Computed values

crystal	space group	functional	lattice parameter a [angstrom]	ρ_calc [g/cm^3]	average nearest-neighbour interatomic distance [angstrom]	shortest bond length from Co to its first coordination sphere [angstrom]	maximum first-shell bond length around cobalt [angstrom]
MgCo6GaC2	Fm-3m, cubic	GGA-PBEsol	7.410	7.699	2.006	1.853	1.853